Simulation summary

r2SCAN+rVV10 gives Tl3La2DyTe6 in C2/m an electron effective mass m* of 0.83 mₑ.

r2SCAN+rVV10 gives C22H26N4O2S2 in P-1 an electron effective mass m* of 5.70 mₑ.

r2SCAN+U+rVV10 gives Tl3CaMn2Cl9 in P-3m1 an electron effective mass m* of 0.47 mₑ.

DFT (r2SCAN) gives O3-type NaCrS2 in R-3m an electron effective mass m* of 0.76 mₑ.

rVV10 gives Ca2CdZnO2S2 in P3m1 an electron effective mass m* of 0.27 mₑ.

DFT (r2SCAN) predicts that Pb6(BAs4O16)(AsO4) in P-4 has an electron effective mass m* of 1.10 mₑ.

DFT (r2SCAN) predicts that AgAsS2O8 in R-3 has an electron effective mass m* of 0.82 mₑ.

WC gives Al3BN2P2 in P-4m2 (remark: doubtful: the gap is so narrow that the bands may be inverted) an electron effective mass m* of 0.37 mₑ.